Compound; Symmetry; System; Method; Remark; Result; experiment
Hg2Mg2Se3Te; P-4m2; -0.8% biaxial strain in the (100) plane; v2-sregTM; -; calculated band gap 0.5 eV; -
K2Ag4S3; C2/m; substitutional fluorine impurity at the sulfur site (F_S), Wyckoff position 4i (0.35, 0, 0.46), at the chemical potential limit that most favours the defect; r2SCAN with HSE06 band edges; further charges may be stable; "formation energy with Fermi level at valence band top (charge +1) 0.76 eV; formation energy with Fermi level at valence band top (charge 0) 1.61 eV; formation energy with Fermi level at valence band top (charge -1) 2.30 eV"; -
C8H14N4S; P-1; -; r2SCAN+rVV10 shifted to the HSE06 gap; -; "onset of direct absorption at 1 per μm 4.49 eV; calculated onset above band gap 0.01 eV; onset of direct absorption at 10 per μm 4.64 eV; direct absorption at 589 nm 0.00 per μm; efficiency of an ideal solar cell 0.5 μm thick by direct absorption 0.0 %"; -
Nb4P2S21; C2; -; r2SCAN+rVV10 shifted to the HSE06 gap; -; "calculated onset above band gap 0.36 eV; onset of direct absorption at 10 per μm 3.35 eV; direct absorption at 589 nm 0.00 per μm; efficiency of an ideal solar cell 0.5 μm thick by direct absorption 11.5 %"; -
SrCa2YbSb2O; I4mm; -; r2SCAN+rVV10; -; "reflectance (450 nm) 33 %; reflectance (550 nm) 30 %; reflectance (633 nm) 27 %; reflectance (650 nm) 27 %"; -
ordered ferroelectric HZO; Pc; W_i diffusion, +6 charge state; r2SCAN; "r2SCAN's barrier changed by -1.08 eV from the smaller supercell to the larger, so it may not be converged in the cell's size; In r2SCAN a form with the displaced host atom further from the guest, or the host further rearranged, lies up to 0.8 eV below the lowest compact form; The r2SCAN search in 96 sites also met a path whose top is at only about 2.0 eV"; "migration barrier (along [0 0 1]) 2.64 eV; upper bound on the migration barrier (within the (0 1 0) plane) 2.77 eV; upper bound on the migration barrier (in all three dimensions) 4.34 eV"; -
Cs2Pd3US6; Fmmm; -; r2SCAN+rVV10; -; "nearest neighbours (Pd–S) 2.35 Å; nearest neighbours (U–S) 2.72 Å; nearest neighbours (Cs–S) 3.39 Å"; -
LiLaSnTe3; P21/m; -; r2SCAN+rVV10; -; "electrons per atom (filled shells, La 5d) 1.9; electrons per atom (filled shells, La 4f) 0.2; band centre from the valence band top (filled shells, La 4f) -1.68 eV; electrons per atom (filled shells, Sn 5s) 1.9; band centre from the valence band top (filled shells, Sn 5s) -5.92 eV; electrons per atom (filled shells, Sn 5p) 1.9"; -
wolframite-type gallium tantalate; -; native tantalum interstitial (Ta_i); DD-RSH-CAM; -; "transition level above valence band (+5/+4) 4.32 eV; transition level below conduction band (+5/+4) 2.03 eV; transition level above valence band (+4/+1) 4.65 eV; transition level below conduction band (+4/+1) 1.70 eV; transition level above valence band (+1/0) 5.15 eV; transition level below conduction band (+1/0) 1.20 eV"; -
paralstonite barium calcium carbonate; -; -; r2SCAN; -; "rms displacement along one axis at 298 K (Ba) 0.090 Å; rms displacement along one axis at 298 K (Ca) 0.092 Å; rms displacement along one axis at 298 K (C) 0.090 Å; rms displacement along one axis at 298 K (O) 0.113 Å"; -
potassium monophosphide; P212121; -; HSE06; -; "electronic permittivity 5.45; refractive index 2.33; birefringence 0.577; reflectance below the gap 0.160; electronic polarisability 7.76 Å³ per formula unit"; -
SrZrP2; R3m; -; r2SCAN; -; "mean Bader basin volume (Sr) 19.4 Å³; mean Bader basin volume (Zr) 13.9 Å³; mean Bader basin volume (P) 30.2 Å³"; -
rhombohedral Sr3P2O8 (01-15)/tetragonal Cu2CdSnS4 (103) heterointerface; -; -; r2SCAN+rVV10 with HSE06 band edges; -; "valence offset (film less substrate) -3.16 eV; conduction offset (film less substrate) 3.30 eV"; -
SrMg3Ir2; P6/mmm; -; r2SCAN; -; "unscreened plasma energy of free electrons 3.57 eV; least unscreened plasma energy over polarisations 2.20 eV; lowest plasmon 6.25 eV; plasmonic quality −ε1/ε2 at 633 nm 0.04; sunlight absorbed by an opaque piece 42 %; daylight through a 10 nm film 28 %"; -
monoclinic copper(II) oxide; -; -; HSE06; -; "largest atomic moment 0.70 μB; magnetisation 0.00 T; lead of parallel spins over the best other order -16 meV per magnetic atom"; ordered moment = 0.6 μB (for Cu, approximate)
InCr2Se4; Fd-3m; -; r2SCAN; -; "plasma frequency 2.15 eV; rms Fermi velocity 3.67 ×10⁵ m/s; resistivity times mean free path 41.3 ×10⁻¹⁶ Ω m²; spin polarisation of current 41 %"; -